rhombohedral NaYIn2I6 [R3] by PET-OMat-S (machine-learned potential) → cell volume V (hexagonal axes) 1340 Å³, number of atoms in the cell 30
luzonite Ga0.75Al0.25As by r2SCAN → cell volume V 182.4 Å³, number of atoms in the cell 8, volume per atom 22.80 Å³
orthorhombic CuNbW2Te6 [Cmc21] by r2SCAN → cell volume V 998.4 Å³, number of formula units Z 4
tetragonal SrFeCO2 [P4/mmm] by vdW-DF-C09 → cell volume V 57.65 Å³, number of formula units Z 1
monoclinic Sc2GaO3(BO3) [P21/m] by PBEsol → cell volume V (Z = 2) 228.4 Å³
Y3RhAl3Ge2 [P-62m] by MS2 → cell volume V 175.4 Å³, number of atoms in the cell 9
FeB-type HfSi [Pnma] by r²SCAN+SOC → cell volume V 135.1 Å³, number of formula units Z 4
Ba3Be3As2PH3 [R3] by r2SCAN → cell volume V (hexagonal axes) 653.4 Å³, number of formula units Z 3
Ca4Zn2As2Te3 [P-3m1] by r²SCAN+rVV10 → cell volume V 291.4 Å³, number of atoms in the cell 11
rhombohedral Li2TaPO6 [R3] by CHGNet 0.3.0+D3(BJ) (machine-learned potential) → cell volume V (hexagonal axes) 281.5 Å³, number of formula units Z 3
orthorhombic K2Co2O5 [Cmce] by r²SCAN+U → cell volume V (Z = 4) 671.8 Å³, volume per atom 18.66 Å³
Mg5SSe4 [I4/mmm] by TM → cell volume V 391.0 Å³, number of formula units Z 2
HfZr2Ti3N6 [C2/m] by PBEsol (remark: doubtful: it relaxed to a cell whose proportions differ from the given one's by over 8%) → cell volume V (24 atoms) 252.1 Å³, volume per atom 10.50 Å³
orthorhombic YMnNi4 [Cmmm] by r2SCAN → cell volume V 167.2 Å³, number of atoms in the cell 12, volume per atom 13.93 Å³
PdIr3GeSi3 [Pm] by r2SCAN → cell volume V (8 atoms) 117.6 Å³
L21 VNi2Al by r2SCAN → cell volume V (16 atoms) 190.0 Å³
KLaO2 [R-3m] by PET-OMat-S (machine-learned potential) → cell volume V (hexagonal axes) 227.8 Å³, number of atoms in the cell 12
Ag2CaO4 [I41/a] by N12 → cell volume V (Z = 4) 351.8 Å³
monoclinic Fe3GeO6 [C2] by r²SCAN+U → cell volume V 869.6 Å³, number of formula units Z 8
Au2PbP2 [Cmcm] by r²SCAN+rVV10 → cell volume V (Z = 4) 416.6 Å³, volume per atom 20.83 Å³
orthorhombic RbPtOsO6 [Imma] by r2SCAN → cell volume V (Z = 4) 511.2 Å³
tetragonal CrPt4NiP [P4/mmm] by PET-OMat-S (machine-learned potential) → cell volume V 102.1 Å³, number of atoms in the cell 7
cubic Fe3S4 [Fd-3m] by PBE → cell volume V (56 atoms) 851.3 Å³
simple cubic Bi by r²SCAN+rVV10 → cell volume V (1 atom) 33.79 Å³